DFT (PBEsol) gives jacutingaite (Pt₂HgSe₃) a unit cell volume (Z = 2) of 247.9 Å³ and a volume per atom of 20.66 Å³.
r2SCAN+U predicts that Ni(BF₄)F (C2/c, #15) has a unit cell volume of 324.0 Å³ and a number of atoms in the cell of 28.
EAM (force field) predicts that CoNiCu (Imm2) has a unit cell volume of 67.56 Å³ and a number of formula units Z of 2.
DFT (PBEsol) gives MgPb₂SnTe₃S (Pm, #6) a unit cell volume (8 atoms) of 234.5 Å³ and a volume per atom of 29.31 Å³.
DFT (PBE) gives Ni₄GeSi (Pmmn, #59) a unit cell volume of 137.9 Å³ and a number of atoms in the cell of 12.
r2SCAN meta-GGA gives Ti₄AlSiC₂ (P6̄m2, #187) a unit cell volume (Z = 1) of 106.8 Å³ and a volume per atom of 13.35 Å³.
r2SCAN+rVV10 gives CrPSe₃ (Pnma, #62) a unit cell volume of 431.4 Å³ and a number of atoms in the cell of 20.
PET-MAD-S 1.6+D3(BJ) (machine-learned potential) gives Al4P3As (Pm) a unit cell volume of 166.8 Å³ and a number of atoms in the cell of 8.